Simulation summary

compound, space group, system, method, remark, result
LaPd, Fm-3m, -, DFT (r2SCAN), -, density 7.45 g/cm³; energy above competing phases 71 meV/atom; cohesive energy 4.79 eV/atom; states at Fermi level 0.59 per eV per atom
VSbO5, C2/c, -, DFT (r2SCAN), -, net magnetic moment 0.00 μB per atom
FeNi3O4, Fmmm, -, r2SCAN+U, -, density 6.52 g/cm³; energy above competing phases 47 meV/atom
RhCeGeN, P4/nmm, -, "phonons alone in r2SCAN, at 300 K", -, mean free path of electrons at 300 K in r2SCAN 9.6 nm
orthorhombic LaInO3, Pnma, -, "r2SCAN, of the electrons alone, at long wavelengths", -, refractive index 2.120; birefringence 0.034
B2 RhAl, Pm-3m, at 3 GPa, rev-vdW-DF2, -, volume 13.3 Å³ per atom
potassium metaantimonate, R-3, -, optB86b-vdW, -, density 4.45 g/cm³
InNi4Ca, F-43m, -, DFT (PBE), -, density 7.36 g/cm³; energy above competing phases -13 meV/atom; cohesive energy 4.08 eV/atom; states at Fermi level 0.76 per eV per atom
germanium carbide, R-3m, uniaxial [1-100] strain of +3%, r2SCAN+D3(BJ), doubtful, mean electron effective mass 0.35 electron masses
TiY2SiO7, P21, -, DFT (r2SCAN), -, calculated band gap 4.86 eV
L10 PdCu, -, -, DFT (PBEsol), doubtful: the cell and its end members may not have kept one structure, energy of mixing from Pd and Cu in the Fm-3m structure -113.4 meV/atom
Ru2LaAs2, I4/mmm, -, DFT (r2SCAN), -, density 8.52 g/cm³; energy above competing phases 1 meV/atom; states at Fermi level 0.47 per eV per atom